Sn3PbS3Se (#47) by DFT-PBEsol → conventional cell volume (8 atoms) 197.9 Å³
SiGe (I-4m2) by GFN1-xTB (tight binding) → conventional cell volume 71.59 Å³, number of formula units Z 2
Li10GeP2S12 (#105) by DFT-PBEsol → conventional cell volume 938.0 Å³, number of atoms in the cell 50
BaCuAgO2 (#15) by DFT (r2SCAN) → conventional cell volume 349.5 Å³, number of formula units Z 4